DFT results

compound  symmetry  method  absolute difference between majority- and minority-spin VBM energies [eV]  opposite-spin conduction band edge above the CBM [eV]
Fr2LiGdBr6  Fm-3m  r²SCAN+rVV10  0.00  0.93